Computed values

When Zr6AgIn (I-4m2, tetragonal) is calculated with r²SCAN, the total spin moment per formula unit is 0.00 μB.
We ran r²SCAN on Pb2Eu2O7 (Fd-3m, cubic) and found that its total spin moment per formula unit is 12.00 μB.
We ran HSE06 on TmMn2Sn2 (I4/mmm, tetragonal) (remark: doubtful: it relaxed to a cell whose proportions differ from the given one's by over 8%; another spin order may be lower) and found that its total spin moment per formula unit is 9.72 μB.
When Ni2Fe3 (Immm, orthorhombic) is calculated with PBE, the total spin moment per formula unit is 9.00 μB.
We ran r2SCAN+rVV10 on AgSn3Te4 (Pm-3m, cubic) and found that its total spin moment per formula unit is 0.00 μB.
We ran r2SCAN+rVV10 on ScMg2Sn (P4/mmm) and found that its total spin moment per formula unit is 0.00 μB.
When rubidium hexafluorocobaltate(III) (I4/mmm, tetragonal) is calculated with PBEsol (remark: another spin order may be lower), the total spin moment per formula unit is 3.98 μB.
We ran r2SCAN+rVV10 on LiAlHO (P3, trigonal) and found that its total spin moment per formula unit is 0.00 μB.
We ran HSE06 on Cs4IrRhBr10 (I4/mmm, tetragonal) and found that its total spin moment per formula unit is 0.00 μB.
We ran r²SCAN on CaGa2As2 (P2/m, monoclinic) and found that its total spin moment per formula unit is 0.00 μB.
When KNiAu3C6N6 (P312, trigonal) is calculated with LDA, the total spin moment per formula unit is 2.00 μB.
We ran PBEsol+SOC on Co6InO8 (Fm-3m, cubic) (remark: another spin order may be lower) and found that its total spin moment per formula unit is 6.98 μB.